First-principles data

With r²SCAN+rVV10, we obtain for silver iron sulfide (AgFeS2) in I-4, no. 82 a unit cell volume of 327.1 Å³ and a number of atoms in the cell of 16.
Calculations on SrRh2O6 in P-31m with r²SCAN yield a conventional cell volume of 124.1 Å³ and a number of formula units Z of 1.
With HSE06, we obtain for Ca2PO3N in Pnma a cell volume (Z = 4) of 347.8 Å³ and a volume per atom of 12.42 Å³.
Calculations on NaAlSSe in R3m, no. 160 with r²SCAN yield a cell volume V (hexagonal axes, Z = 3) of 304.9 Å³.
Calculations on CaMgCd2Al2 in P-3m1, no. 164 with r²SCAN yield a conventional cell volume (6 atoms) of 134.2 Å³.
With r²SCAN, we obtain for YThSi2 in P21/m, no. 11 a cell volume V of 185.0 Å³, a number of formula units Z of 2 and a volume per atom of 23.13 Å³.
With PBE+D3, we obtain for orthorhombic silver sulphate in Fddd, no. 70 a cell volume (Z = 8) of 778.4 Å³ and a volume per atom of 13.90 Å³.
Calculations on LiMnO(PO4) in P-1, no. 2 with r²SCAN+U yield a unit cell volume (Z = 2) of 159.0 Å³.
With optPBE-vdW, we obtain for Ga2AlAs2P in Cm, no. 8 a cell volume (Z = 4) of 550.0 Å³.
Calculations on Al(SO4)F in P-1, no. 2 with r²SCAN+rVV10 yield a cell volume (14 atoms) of 149.7 Å³ and a volume per atom of 10.69 Å³.
With r²SCAN, we obtain for TaNiRhIr in Pmmm, no. 47 a cell volume V of 55.56 Å³ and a number of atoms in the cell of 4.
Calculations on Mo5S6 in P-31c, no. 163 with OFR2 yield a unit cell volume (22 atoms) of 335.6 Å³.
With r²SCAN, we obtain for Nb3Co2Mo2 in R-3m, no. 166 a volume of the unit cell (hexagonal axes) of 322.1 Å³ and a number of formula units Z of 3.
Calculations on HfMoN2 in P-3m1, no. 164 with PET-OMAD-S (machine-learned potential) yield a unit cell volume (4 atoms) of 42.88 Å³ and a volume per atom of 10.72 Å³.
Calculations on Pb3Ce4Zr3O20 in Pmm2, no. 25 with HSE06 yield a volume of the conventional unit cell of 379.2 Å³ and a number of formula units Z of 1.
With SevenNet-l3i5+D3(BJ) (machine-learned potential), we obtain for GeSiO4 in Fdd2, no. 43 a conventional cell volume of 726.7 Å³ and a number of formula units Z of 8.